Computed values

Q: What does r²SCAN give for CaTi₂SnO₆ (Amm2) (T = 300 K)?
A: The median speed of the phonons responsible for heat conduction along the easiest heat-flow direction is 2.5 km s⁻¹ and the median relaxation time of heat-carrying phonons along the highest-κ direction is 5.6 ps.

Q: What does r2SCAN+rVV10 shifted to the HSE06 gap give for RbAgBiBr₆ (C2)?
A: The calculated E_onset − E_g is 0.13 eV, the direct absorption onset at α = 10 μm⁻¹ is 1.31 eV, the 589 nm absorption coefficient due to k-conserving transitions is 14 per μm and the ideal PCE at 0.5 μm absorber thickness (direct transitions only) is 22.8 %.